Computed values

r²SCAN predicts that Ba4Nb3O10 (I4/mmm) has a density of 6.54 g/cm3, an energy relative to competing phases of 0 meV/atom, a cohesion energy of 6.37 eV/atom and an electronic density of states at the Fermi level N(EF) of 0.26 per eV per atom.
r²SCAN+rVV10 gives a-GaSeS (atomic ratio Ga:Se:S = 8:62:30) (remark: a learned potential made the glass) a density of 3.69 g/cm3.
r²SCAN gives Ba4Nb25O40 (P2/m) a density of 6.48 g/cm3, an energy relative to competing phases of 24 meV/atom, a cohesion energy of 6.78 eV/atom and an electronic density of states at the Fermi level N(EF) of 0.17 per eV per atom.
r²SCAN predicts that Na5AgAs2S8 (Pm) has a density of 2.538 g/cm3, an average nearest-neighbor distance of 2.361 Å, a unit-cell edge length a of 6.815 Å, a unit-cell edge length b of 8.096 Å, a c-axis length of 7.463 Å and a conventional unit cell angle β of 91.04 deg.
r²SCAN predicts that SrZrN2 (R-3m) has a density of 5.89 g/cm3, an energy relative to competing phases of -85 meV/atom and a cohesion energy of 5.83 eV/atom.
GGA-PBEsol predicts that YTl2InCl6 (R3) has a density of 4.192 g/cm3, an average nearest-neighbor distance of 2.775 Å, a unit-cell edge length a of 7.665 Å and a mean distance between the yttrium site and the 6 closest atoms of 2.629 Å.
r²SCAN+rVV10 predicts that HfVSeTe3 (Pm) has a density of 7.101 g/cm3, an average nearest-neighbor distance of 2.684 Å, a unit-cell edge length a of 6.557 Å, a unit-cell edge length b of 3.747 Å, a c-axis length of 6.579 Å and a conventional unit cell angle β of 90.69 deg.
r²SCAN+rVV10 predicts that a-Si–Sr–O (30.8 at.% Si, 3.8 at.% Sr and 65.4 at.% O) (remark: a learned potential made the glass) has a density of 2.49 g/cm3.
r²SCAN predicts that Zr6FeGa2 (P-62m) has a density of 6.88 g/cm3, an energy relative to competing phases of 40 meV/atom, a cohesion energy of 5.29 eV/atom and an electronic density of states at the Fermi level N(EF) of 0.94 per eV per atom.
r²SCAN gives FeTaW metallic glass (atomic ratio Fe:Ta:W = 75:16:9) (remark: a learned potential made the glass) a density of 11.0 g/cm3.
r²SCAN predicts that Tl2BaSe2 (R-3m) has a density of 6.70 g/cm3, an energy relative to competing phases of 71 meV/atom and a cohesion energy of 3.41 eV/atom.
r²SCAN+rVV10 gives a-Si–Mg–O (20.9 at.% Si, 18.6 at.% Mg and 60.5 at.% O) (remark: a learned potential made the glass) a density of 2.71 g/cm3.
r²SCAN predicts that Al2NbO5 (P-1) has a density of 4.40 g/cm3, an energy relative to competing phases of 72 meV/atom and a cohesion energy of 6.52 eV/atom.
r²SCAN predicts that MnAl2Si (P63/mmc) has a density of 4.17 g/cm3, an energy relative to competing phases of 58 meV/atom, a cohesion energy of 3.96 eV/atom and an electronic density of states at the Fermi level N(EF) of 0.30 per eV per atom.
r²SCAN+U gives NaCuMnGeO4 (Pc) a density of 4.43 g/cm3 and an energy relative to competing phases of 71 meV/atom.
r²SCAN gives LiTi2Ir3 (P4/mmm) a density of 13.48 g/cm3, an energy relative to competing phases of -9 meV/atom, a cohesion energy of 6.21 eV/atom and an electronic density of states at the Fermi level N(EF) of 0.30 per eV per atom.
r²SCAN predicts that Sr2PtZn4Ge3 (P-4m2) has a density of 7.09 g/cm3.
rev-vdW-DF2 predicts that Pb4PdS4 (R3m) has a density of 7.62 g/cm3, an energy relative to competing phases of 88 meV/atom and an electronic density of states at the Fermi level N(EF) of 0.11 per eV per atom.
vdW-DF3-opt2 gives PbSc2Se4 (R-3m) a density of 5.74 g/cm3 and an energy relative to competing phases of 87 meV/atom. As measured, PbSc2Se4 (orthorhombic) has a density of 5.9808 g/cm³ (calculated from X-ray cell).
r²SCAN predicts that MnFe2Hg (P4/nmm) has a density of 10.15 g/cm3, an energy relative to competing phases of 93 meV/atom, a cohesion energy of 3.16 eV/atom and an electronic density of states at the Fermi level N(EF) of 0.55 per eV per atom.
r²SCAN gives FeBP metallic glass (atomic ratio Fe:B:P = 65:29:6) (remark: a learned potential made the glass) a density of 6.967 g/cm3, an average coordination number of 11.735, a mean bond length of 2.402 Å and a formation energy of -0.066 eV/atom.
r²SCAN+rVV10 predicts that ZrHf2S2Se4 (C2/m) has a density of 6.240 g/cm3, an average nearest-neighbor distance of 2.615 Å, a unit-cell edge length a of 13.88 Å, a unit-cell edge length b of 3.723 Å, a c-axis length of 8.855 Å and a conventional unit cell angle β of 105.6 deg.
r²SCAN+rVV10 gives a-Si–La–Al–O–N (22.3 at.% Si, 10.2 at.% La, 5.3 at.% Al, 51 at.% O and 11.2 at.% N) (remark: a learned potential made the glass) a density of 3.904 g/cm3, a Young's modulus E of 91.130 GPa, a ⟨CN_cation⟩ of 4.866, a mean bond length of 2.024 Å and a formation energy of -2.878 eV/atom.
r²SCAN+rVV10 gives Pt2Au3 (R-3m) a density of 19.93 g/cm3, an energy relative to competing phases of 26 meV/atom, a cohesion energy of 4.65 eV/atom and an electronic density of states at the Fermi level N(EF) of 0.65 per eV per atom.